- HgSbAs (P3m1): PET-OMAD-S (machine-learned potential) volume of the conventional unit cell (Z = 1) 74.94 Å³, volume per atom 24.98 Å³
- TiIrCoRuSi$_{8}$ (Pmm2): DFT (PBEsol) volume of the conventional unit cell 171.4 Å³, number of atoms in the cell 12